First-principles data

interface between amorphous Ta$_{0.7}$Hf$_{0.3}$O$_{2.35}$ and 4H-SiC / DFT (r2SCAN) (remark: a learned potential made the glass) / volumetric mass density of the gate dielectric 7.261 g/cm^3 / ion-clamped dielectric constant of the insulator 3.925
amorphous Sr2Ta2O7 on 4H-SiC / DFT (r2SCAN) (remark: a learned potential made the glass) / volumetric mass density of the gate dielectric 5.97 g/cm^3 / ion-clamped dielectric constant of the insulator 3.29
interface between amorphous Zn$_{0.6}$Ti$_{0.4}$O$_{1.4}$ and GaN / DFT (r2SCAN) (remark: a learned potential made the glass) / volumetric mass density of the gate dielectric 4.396 g/cm^3 / ion-clamped dielectric constant of the insulator 4.206
interface between amorphous Si$_2$Y$_2$O$_7$ and InGaAs$_2$ / DFT (r2SCAN) (remark: a learned potential made the glass; this method failed its lab check) / volumetric mass density of the gate dielectric 3.715 g/cm^3 / ion-clamped dielectric constant of the insulator 2.924
interface between amorphous Dy$_{0.7}$Ga$_{0.3}$O$_{1.5}$ and GaN / DFT (r2SCAN) (remark: a learned potential made the glass) / volumetric mass density of the gate dielectric 7.317 g/cm^3 / ion-clamped dielectric constant of the insulator 3.644
interface between amorphous Hf$_{0.2}$Si$_{0.8}$O$_2$ and 1L-MoS$_2$ / DFT (r2SCAN) (remark: a learned potential made the glass; this method failed its lab check) / volumetric mass density of the gate dielectric 3.265 g/cm^3 / ion-clamped dielectric constant of the insulator 2.344
interface between amorphous Al$_{0.5}$Ta$_{0.5}$O$_{1.45}$N$_{0.36}$ and GaN / DFT (r2SCAN) (remark: a learned potential made the glass) / volumetric mass density of the gate dielectric 5.864 g/cm^3 / ion-clamped dielectric constant of the insulator 3.934
interface between amorphous La$_{0.5}$Mg$_{0.5}$O$_{0.91}$N$_{0.23}$ and GaN / DFT (r2SCAN) (remark: a learned potential made the glass) / volumetric mass density of the gate dielectric 4.919 g/cm^3 / ion-clamped dielectric constant of the insulator 4.218
interface between amorphous Al$_{0.7}$La$_{0.3}$O$_{0.91}$N$_{0.39}$ and GaN / DFT (r2SCAN) (remark: a learned potential made the glass) / volumetric mass density of the gate dielectric 4.21 g/cm^3 / ion-clamped dielectric constant of the insulator 3.75
interface between amorphous Hf$_{0.1}$Zr$_{0.9}$O$_2$ and 1L-MoTe$_2$ / DFT (r2SCAN) (remark: a learned potential made the glass; this method failed its lab check) / volumetric mass density of the gate dielectric 5.627 g/cm^3 / ion-clamped dielectric constant of the insulator 4.476
interface between amorphous LaN$_{0.14}$O$_{1.29}$ and 4H-SiC / DFT (r2SCAN) (remark: a learned potential made the glass) / volumetric mass density of the gate dielectric 6.147 g/cm^3 / ion-clamped dielectric constant of the insulator 4.568
interface between amorphous Hf$_{0.6}$Sc$_{0.4}$O$_{1.8}$ and 1L-WSe$_2$ / DFT (r2SCAN) (remark: a learned potential made the glass; this method failed its lab check) / volumetric mass density of the gate dielectric 7.008 g/cm^3 / ion-clamped dielectric constant of the insulator 4.088